- Ba7Au2In2 (Cmmm): r²SCAN Ba 5p orbital occupancy per atom 6.0, barycentre of the filled part of the Ba 5p band referenced to the Fermi energy -14.53 eV, Au 5d orbital occupancy per atom 9.8, barycentre of the filled part of the Au 5d band referenced to the Fermi energy -4.87 eV, In 5s orbital occupancy per atom 1.6, barycentre of the filled part of the In 5s band referenced to the Fermi energy -5.01 eV
- Ti4CSb (C2/c): r²SCAN Ti 3d orbital occupancy per atom 2.9, barycentre of the filled part of the Ti 3d band referenced to the Fermi energy -1.64 eV, C 2p orbital occupancy per atom 3.4, barycentre of the filled part of the C 2p band referenced to the Fermi energy -3.62 eV, Sb 5s orbital occupancy per atom 1.6, barycentre of the filled part of the Sb 5s band referenced to the Fermi energy -10.31 eV
- La4Pd2O (I4/mmm): r²SCAN O 2p orbital occupancy per atom 4.7, barycentre of the filled part of the O 2p band referenced to the Fermi energy -5.14 eV
- NiSc2N2 (I4/mmm): r²SCAN Ni 3d orbital occupancy per atom 8.7, barycentre of the filled part of the Ni 3d band referenced to the Fermi energy -1.62 eV, Sc 3d orbital occupancy per atom 1.5, barycentre of the filled part of the Sc 3d band referenced to the Fermi energy -3.12 eV, N 2p orbital occupancy per atom 4.3, barycentre of the filled part of the N 2p band referenced to the Fermi energy -3.83 eV
- β-tin (I4_1/amd): r²SCAN Sn 5s orbital occupancy per atom 1.5, barycentre of the filled part of the Sn 5s band referenced to the Fermi energy -6.93 eV, Sn 5p orbital occupancy per atom 2.4, barycentre of the filled part of the Sn 5p band referenced to the Fermi energy -3.13 eV
- potassium yttrium pentafluoride (Pnma): r²SCAN K 3p orbital occupancy per atom 6.0, occupied K 3p band center relative to the valence band maximum -9.23 eV, Y 4d orbital occupancy per atom 1.0, occupied Y 4d band center relative to the valence band maximum -1.80 eV, F 2p orbital occupancy per atom 5.7, occupied F 2p band center relative to the valence band maximum -0.97 eV
- C2H8N2O7V2Zn2 (P21): r²SCAN+U+rVV10 N 2p orbital occupancy per atom 4.1, occupied N 2p band center relative to the valence band maximum -4.71 eV, H 1s orbital occupancy per atom 0.6, occupied H 1s band center relative to the valence band maximum -5.05 eV, Zn 3d orbital occupancy per atom 9.9, occupied Zn 3d band center relative to the valence band maximum -4.14 eV
- Cs6I3Br2F (C2/m): r²SCAN+rVV10 Cs 5p orbital occupancy per atom 6.0, occupied Cs 5p band center relative to the valence band maximum -7.04 eV, I 5p orbital occupancy per atom 5.7, occupied I 5p band center relative to the valence band maximum -0.38 eV, Br 4p orbital occupancy per atom 5.8, occupied Br 4p band center relative to the valence band maximum -1.10 eV
- C12H14CuN4O4 (Fdd2): r²SCAN+rVV10 N 2p orbital occupancy per atom 3.4, occupied N 2p band center relative to the valence band maximum -5.71 eV, H 1s orbital occupancy per atom 0.6, occupied H 1s band center relative to the valence band maximum -5.50 eV
- Ni2PdPtTe6 (R3): r²SCAN Te 5s orbital occupancy per atom 1.9, barycentre of the filled part of the Te 5s band referenced to the Fermi energy -11.82 eV, Te 5p orbital occupancy per atom 4.2, barycentre of the filled part of the Te 5p band referenced to the Fermi energy -3.62 eV
- LaY2Ni9 (R-3m): r²SCAN La 5d orbital occupancy per atom 2.6, barycentre of the filled part of the La 5d band referenced to the Fermi energy -2.89 eV, La 4f orbital occupancy per atom 0.3, barycentre of the filled part of the La 4f band referenced to the Fermi energy -1.91 eV, Y 4d orbital occupancy per atom 2.3, barycentre of the filled part of the Y 4d band referenced to the Fermi energy -2.62 eV
- K2TeSe (Pnma): r²SCAN+rVV10 K 3p orbital occupancy per atom 6.0, occupied K 3p band center relative to the valence band maximum -14.06 eV, Te 5s orbital occupancy per atom 1.9, occupied Te 5s band center relative to the valence band maximum -10.07 eV, Te 5p orbital occupancy per atom 4.6, occupied Te 5p band center relative to the valence band maximum -1.72 eV
- CeBN2 (P-1): r²SCAN Ce 5d orbital occupancy per atom 1.3, occupied Ce 5d band center relative to the valence band maximum -4.54 eV, Ce 4f orbital occupancy per atom 1.2, occupied Ce 4f band center relative to the valence band maximum -0.66 eV, B 2p orbital occupancy per atom 1.2, occupied B 2p band center relative to the valence band maximum -6.29 eV
- NpBrClF (R3m): r²SCAN+rVV10 Np 6d orbital occupancy per atom 1.1, occupied Np 6d band center relative to the valence band maximum -4.81 eV, Np 5f orbital occupancy per atom 4.2, occupied Np 5f band center relative to the valence band maximum -0.15 eV, Br 4p orbital occupancy per atom 5.3, occupied Br 4p band center relative to the valence band maximum -2.84 eV
- AgHg2Br5 (Cm): r²SCAN+rVV10 Ag 4d orbital occupancy per atom 9.9, occupied Ag 4d band center relative to the valence band maximum -2.33 eV, Hg 5d orbital occupancy per atom 10, occupied Hg 5d band center relative to the valence band maximum -6.36 eV, Br 4p orbital occupancy per atom 5.5, occupied Br 4p band center relative to the valence band maximum -2.33 eV
- BaCaMg10 (Pmmm): r²SCAN Ba 5p orbital occupancy per atom 6.0, barycentre of the filled part of the Ba 5p band referenced to the Fermi energy -13.93 eV
- Cs3AcPu2S6 (C2/m): r²SCAN+rVV10 Cs 5p orbital occupancy per atom 5.9, occupied Cs 5p band center relative to the valence band maximum -9.18 eV, Ac 6d orbital occupancy per atom 1.7, Ac 5f orbital occupancy per atom 0.4, occupied Ac 5f band center relative to the valence band maximum -2.93 eV, Pu 6d orbital occupancy per atom 2.0
- Ce3PuO8 (R-3m): r²SCAN+U Pu 5f orbital occupancy per atom 4.7, occupied Pu 5f band center relative to the valence band maximum -1.28 eV, O 2p orbital occupancy per atom 4.7, occupied O 2p band center relative to the valence band maximum -2.47 eV
- C18H12ClN2O2Rh (P-1): r²SCAN+rVV10 C 2p orbital occupancy per atom 2.7, occupied C 2p band center relative to the valence band maximum -5.51 eV, O 2p orbital occupancy per atom 4.4, occupied O 2p band center relative to the valence band maximum -7.27 eV, Cl 3p orbital occupancy per atom 5.6, occupied Cl 3p band center relative to the valence band maximum -2.51 eV
- Cs2KMo3F12 (R-3m): r²SCAN+U Cs 5p orbital occupancy per atom 6.0, occupied Cs 5p band center relative to the valence band maximum -7.27 eV, K 3p orbital occupancy per atom 6.0, occupied K 3p band center relative to the valence band maximum -12.04 eV, Mo 4d orbital occupancy per atom 3.8, occupied Mo 4d band center relative to the valence band maximum -2.85 eV
- SrCrRuP2 (I-4m2): r²SCAN Cr 3d orbital occupancy per atom 5.2, barycentre of the filled part of the Cr 3d band referenced to the Fermi energy -2.35 eV, Ru 4d orbital occupancy per atom 7.5, barycentre of the filled part of the Ru 4d band referenced to the Fermi energy -3.01 eV, P 3p orbital occupancy per atom 3.9, barycentre of the filled part of the P 3p band referenced to the Fermi energy -4.17 eV
- HfZrFe2 (P4/mmm): r²SCAN Hf 5d orbital occupancy per atom 3.1, barycentre of the filled part of the Hf 5d band referenced to the Fermi energy -2.18 eV, Zr 4d orbital occupancy per atom 3.2, barycentre of the filled part of the Zr 4d band referenced to the Fermi energy -2.19 eV, Fe 3d orbital occupancy per atom 6.9, barycentre of the filled part of the Fe 3d band referenced to the Fermi energy -1.51 eV
- Zr6PtSb2 (P-62m): r²SCAN Zr 4d orbital occupancy per atom 3.1, barycentre of the filled part of the Zr 4d band referenced to the Fermi energy -1.79 eV, Pt 5d orbital occupancy per atom 8.7, barycentre of the filled part of the Pt 5d band referenced to the Fermi energy -4.35 eV, Sb 5s orbital occupancy per atom 1.5, barycentre of the filled part of the Sb 5s band referenced to the Fermi energy -10.23 eV
- CaGdPt2 (P4/mmm): r²SCAN Gd 5d orbital occupancy per atom 2.2, barycentre of the filled part of the Gd 5d band referenced to the Fermi energy -3.24 eV, Gd 4f orbital occupancy per atom 7.1, barycentre of the filled part of the Gd 4f band referenced to the Fermi energy -5.23 eV, Pt 5d orbital occupancy per atom 9.2, barycentre of the filled part of the Pt 5d band referenced to the Fermi energy -3.16 eV